Computed values

orthorhombic Sr4Al3Sn (Pmm2) by DFT (r2SCAN) -> mean Sr Bader volume 23.8 Å^3, mean Al Bader volume 41.7 Å^3, mean Sn Bader volume 51.9 Å^3
UO2(H2PO2)2·H2O (P21/c) by r2SCAN+rVV10 -> mean U Bader volume 14.3 Å^3, mean H Bader volume 7.0 Å^3, mean P Bader volume 4.9 Å^3, mean O Bader volume 16.8 Å^3
orthorhombic Zr5C4N (Immm) by DFT (r2SCAN) -> mean Zr Bader volume 11.5 Å^3, mean C Bader volume 14.5 Å^3, mean N Bader volume 13.4 Å^3
monoclinic Na2ScPuTe4 (P2/m) by r2SCAN+rVV10 -> mean Na Bader volume 10.1 Å^3, mean Sc Bader volume 12.2 Å^3, mean Pu Bader volume 22.8 Å^3, mean Te Bader volume 47.2 Å^3
rhombohedral NaSr3IrO6 (R-3c) by DFT (r2SCAN) -> mean Na Bader volume 7.9 Å^3, mean Sr Bader volume 16.4 Å^3, mean Ir Bader volume 11.0 Å^3, mean O Bader volume 14.4 Å^3
orthorhombic ZnP (Pbca) by DFT (r2SCAN) -> mean Zn Bader volume 13.5 Å^3, mean P Bader volume 20.8 Å^3
orthorhombic KPtUS3 (Cmcm) by DFT (r2SCAN) -> mean K Bader volume 20.9 Å^3, mean Pt Bader volume 21.2 Å^3, mean U Bader volume 18.5 Å^3, mean S Bader volume 27.1 Å^3
Hf2NbFe8Al (R3m) by DFT (r2SCAN) -> mean Hf Bader volume 13.8 Å^3, mean Nb Bader volume 15.4 Å^3, mean Fe Bader volume 13.8 Å^3, mean Al Bader volume 11.7 Å^3
Ba2Pd6InSi (R-3m) by DFT (r2SCAN) -> mean Ba Bader volume 27.7 Å^3, mean Pd Bader volume 22.7 Å^3, mean In Bader volume 21.5 Å^3, mean Si Bader volume 12.8 Å^3
triclinic SrAg2ZnF8 (P-1) by DFT (r2SCAN) -> mean Ag Bader volume 16.0 Å^3, mean Sr Bader volume 16.8 Å^3, mean Zn Bader volume 8.9 Å^3, mean F Bader volume 13.9 Å^3
RuInSn2 (Cmcm) by DFT (r2SCAN) -> mean Ru Bader volume 20.1 Å^3, mean In Bader volume 20.5 Å^3, mean Sn Bader volume 21.7 Å^3
trigonal NiPt3Ag2 (P-3m1) by DFT (r2SCAN) -> mean Ni Bader volume 10.4 Å^3, mean Pt Bader volume 17.1 Å^3, mean Ag Bader volume 14.8 Å^3
monoclinic Fe5(PO4)2(P2O7)2 (P21) by r2SCAN+U -> mean Fe Bader volume 8.3 Å^3, mean P Bader volume 2.8 Å^3, mean O Bader volume 15.6 Å^3
monoclinic LiSr2YTe4 (P2/m) by r2SCAN+rVV10 -> mean Li Bader volume 4.5 Å^3, mean Sr Bader volume 20.1 Å^3, mean Y Bader volume 16.7 Å^3, mean Te Bader volume 50.0 Å^3
tetragonal WAl (P4/nmm) by DFT (r2SCAN) -> mean W Bader volume 21.1 Å^3, mean Al Bader volume 9.6 Å^3
monoclinic Y4Sb2PSe (P2/m) by r2SCAN+rVV10 -> mean Y Bader volume 16.1 Å^3, mean Sb Bader volume 39.8 Å^3, mean P Bader volume 33.0 Å^3, mean Se Bader volume 32.8 Å^3
monoclinic C13H15N3S (Cc) by r2SCAN+rVV10 -> mean C Bader volume 10.1 Å^3, mean H Bader volume 6.3 Å^3, mean N Bader volume 12.5 Å^3, mean S Bader volume 25.9 Å^3
monoclinic SrMg3Ag2 (C2/m) by DFT (r2SCAN) -> mean Sr Bader volume 22.8 Å^3, mean Mg Bader volume 10.9 Å^3, mean Ag Bader volume 47.0 Å^3
orthorhombic LaAg3Zn2 (Cmcm) by DFT (r2SCAN) -> mean La Bader volume 24.6 Å^3, mean Ag Bader volume 21.6 Å^3, mean Zn Bader volume 15.7 Å^3
WFe14Ge (Cmmm) by DFT (r2SCAN) -> mean W Bader volume 15.2 Å^3, mean Fe Bader volume 11.6 Å^3, mean Ge Bader volume 14.7 Å^3
Mg5Cu4Zn (P4/mmm) by DFT (r2SCAN) -> mean Mg Bader volume 5.9 Å^3, mean Cu Bader volume 24.9 Å^3, mean Zn Bader volume 26.6 Å^3
tetragonal LaInGe2 (P42mc) by DFT (r2SCAN) -> mean La Bader volume 23.1 Å^3, mean In Bader volume 24.3 Å^3, mean Ge Bader volume 25.2 Å^3
C14H22Cl4N4 (P-1) by r2SCAN+rVV10 -> mean C Bader volume 9.8 Å^3, mean H Bader volume 4.9 Å^3, mean N Bader volume 12.2 Å^3, mean Cl Bader volume 36.1 Å^3
orthorhombic YScPt2Ga4 (Amm2) by DFT (r2SCAN) -> mean Y Bader volume 14.7 Å^3, mean Sc Bader volume 11.7 Å^3, mean Pt Bader volume 24.5 Å^3, mean Ga Bader volume 16.3 Å^3
monoclinic Y4Al4O11 (Pm) by DFT (r2SCAN) -> mean Y Bader volume 12.2 Å^3, mean Al Bader volume 5.0 Å^3, mean O Bader volume 12.1 Å^3
monoclinic La2Co2Ge2N (C2/m) by DFT (r2SCAN) -> mean La Bader volume 21.4 Å^3, mean Co Bader volume 13.7 Å^3, mean Ge Bader volume 22.4 Å^3, mean N Bader volume 12.2 Å^3
Pd5TeSe12 (C2/m) by r2SCAN+rVV10 -> mean Pd Bader volume 15.6 Å^3, mean Te Bader volume 21.0 Å^3, mean Se Bader volume 24.3 Å^3
orthorhombic CuFeAlO4 (C2221) by r2SCAN+U -> mean Cu Bader volume 8.6 Å^3, mean Fe Bader volume 7.3 Å^3, mean Al Bader volume 3.7 Å^3, mean O Bader volume 12.7 Å^3
monoclinic LiPtF5 (C2/c) by DFT (r2SCAN) -> mean Li Bader volume 3.1 Å^3, mean Pt Bader volume 12.4 Å^3, mean F Bader volume 15.6 Å^3
RbK2MnBr6 (P21/c) by r2SCAN+U+rVV10 -> mean Rb Bader volume 28.8 Å^3, mean K Bader volume 22.0 Å^3, mean Mn Bader volume 10.9 Å^3, mean Br Bader volume 40.9 Å^3
Sr2PbTiO6 (P21/c) by DFT (r2SCAN) -> mean Sr Bader volume 16.0 Å^3, mean Pb Bader volume 13.1 Å^3, mean Ti Bader volume 6.8 Å^3, mean O Bader volume 13.4 Å^3
triclinic Cu2V3(P5TeO20)(PO4) (P1) by r2SCAN+U -> mean Cu Bader volume 11.5 Å^3, mean V Bader volume 7.5 Å^3, mean P Bader volume 2.8 Å^3, mean O Bader volume 14.7 Å^3, mean Te Bader volume 14.8 Å^3